First-principles data

crystal & symmetry & method & absorption of a small sphere in water (400 to 700 nm) [μm²/μm³] & absorption of a small sphere in water (700 to 1350 nm) [μm²/μm³] \\
\hline
hcp Eu & P6$_3$/mmc & r²SCAN & 28 & 7.0 \\
Y$_4$InGa$_{12}$ & Im$\bar{3}$m & r²SCAN & 10 & 3.1 \\
CrMnFe & I4mm & r²SCAN & 10 & 3.5 \\
HfRu$_3$Al$_2$ & P4/mmm & r²SCAN & 11 & 11 \\
La$_2$PdAg$_2$ & Amm2 & r²SCAN & 24 & 6.6 \\
BaPdCuAl & R3m & r²SCAN & 35 & 5.7 \\
HfNiP & P63/mmc & r²SCAN & 14 & 7.4 \\
Sc$_6$Ru$_5$Ir & Immm & r²SCAN & 14 & 11 \\
LaPtAuGa2 & P4/nmm & r²SCAN & 23 & 5.5 \\
BaRuSi & P4/nmm & r²SCAN & 20 & 13 \\
ZrTi$_5$N$_4$ & C2/m & r²SCAN & 18 & 4.8 \\
SrPtZnGa$_2$ & I$\bar{4}$m2 & r²SCAN & 29 & 5.5 \\
TiRhZnIn & F$\bar{4}$3m & r²SCAN & 11 & 2.7 \\
Au$_8$Ga & Immm & r²SCAN & 28 & 1.7 \\
Ba$_2$Au$_4$Zn$_3$Al & P$\bar{4}$m2 & r²SCAN & 20 & 4.9 \\
Sc$_6$Co$_2$Si & Immm & r²SCAN & 14 & 4.6 \\